formula; symmetry; method; result; experiment
Y2ZnTe; Cmcm; r2SCAN+rVV10; "energy above the convex hull 22 meV atom⁻¹; cohesion energy 4.20 eV per atom; DOS(E_F) 0.63 per eV per atom; band-structure Sommerfeld coefficient γ_band 6.00 mJ/(mol K²); crystal density 5.86 g/cm^3; formation enthalpy with spin-orbit coupling -0.974 eV per atom"; -
BaInAs; P4/nmm; r2SCAN+rVV10; "energy above the convex hull 135 meV atom⁻¹; cohesion energy 3.53 eV per atom; DOS(E_F) 0.24 per eV per atom; band-structure Sommerfeld coefficient γ_band 1.68 mJ/(mol K²); crystal density 5.25 g/cm^3"; -
rhombohedral CrHf3Se8; R-3m, No. 166; r2SCAN+rVV10; "energy above the convex hull 50 meV atom⁻¹; cohesion energy 5.07 eV per atom; DOS(E_F) 0.35 per eV per atom; band-structure Sommerfeld coefficient γ_band 9.7 mJ/(mol K²); crystal density 6.86 g/cm^3; formation enthalpy with spin-orbit coupling -1.286 eV per atom"; -
tetragonal Nb6RuPd; I4/mmm, No. 139; DFT (r2SCAN); "energy above the convex hull 76 meV atom⁻¹; cohesion energy 6.27 eV per atom; DOS(E_F) 0.86 per eV per atom; band-structure Sommerfeld coefficient γ_band 16.16 mJ/(mol K²); crystal density 9.30 g/cm^3"; -
orthorhombic ZrTi2Au; Ama2, No. 40; DFT (r2SCAN); "energy above the convex hull 32 meV atom⁻¹; cohesion energy 4.97 eV per atom; DOS(E_F) 0.70 per eV per atom; band-structure Sommerfeld coefficient γ_band 6.64 mJ/(mol K²); crystal density 8.83 g/cm^3; formation enthalpy with spin-orbit coupling -0.385 eV per atom"; -
orthorhombic LaGeS3; Pna2_1, No. 33; DFT (r2SCAN); "energy above the convex hull 122 meV atom⁻¹; cohesion energy 4.69 eV per atom; DOS(E_F) 0.05 per eV per atom; band-structure Sommerfeld coefficient γ_band 0.65 mJ/(mol K²); crystal density 4.45 g/cm^3"; -
LiTl2CuSe4; I-4; r2SCAN+rVV10; "energy above the convex hull 9 meV atom⁻¹; cohesion energy 3.15 eV per atom; DOS(E_F) 0.003 per eV per atom; band-structure Sommerfeld coefficient γ_band 0.056 mJ/(mol K²); crystal density 6.36 g/cm^3; formation enthalpy with spin-orbit coupling -0.491 eV per atom"; -
La2IrPdAs2O2; P-4m2; DFT (r2SCAN); "energy above the convex hull 29 meV atom⁻¹; cohesion energy 5.84 eV per atom; DOS(E_F) 0.44 per eV per atom; band-structure Sommerfeld coefficient γ_band 8.32 mJ/(mol K²); crystal density 8.48 g/cm^3; formation enthalpy with spin-orbit coupling -2.028 eV per atom"; -
tetragonal BaCa2Mg; P4/mmm, No. 123; DFT (r2SCAN); "energy above the convex hull 44 meV atom⁻¹; cohesion energy 1.98 eV per atom; DOS(E_F) 0.85 per eV per atom; band-structure Sommerfeld coefficient γ_band 7.96 mJ/(mol K²); crystal density 2.36 g/cm^3"; -
tetragonal Ti3Co2Au; P4/mmm, No. 123; DFT (r2SCAN); "energy above the convex hull 57 meV atom⁻¹; cohesion energy 4.86 eV per atom; DOS(E_F) 0.72 per eV per atom; band-structure Sommerfeld coefficient γ_band 10.20 mJ/(mol K²); crystal density 8.74 g/cm^3; formation enthalpy with spin-orbit coupling -0.386 eV per atom"; -
delta-WN; -; DFT (r2SCAN); "energy above the convex hull 326 meV atom⁻¹; cohesion energy 6.53 eV per atom; DOS(E_F) 0.49 per eV per atom; band-structure Sommerfeld coefficient γ_band 2.32 mJ/(mol K²); crystal density 16.13 g/cm^3; formation enthalpy with spin-orbit coupling -0.130 eV per atom"; density = 15940 kg/m³ (hexagonal), formation enthalpy = -24.5 kJ/mol (δ, WC-type, 298 K)
monoclinic Ru3Rh2Pt; C2/m, No. 12; DFT (r2SCAN); "energy above the convex hull 26 meV atom⁻¹; cohesion energy 5.91 eV per atom; DOS(E_F) 1.06 per eV per atom; band-structure Sommerfeld coefficient γ_band 15.06 mJ/(mol K²); crystal density 14.06 g/cm^3; formation enthalpy with spin-orbit coupling -0.002 eV per atom"; -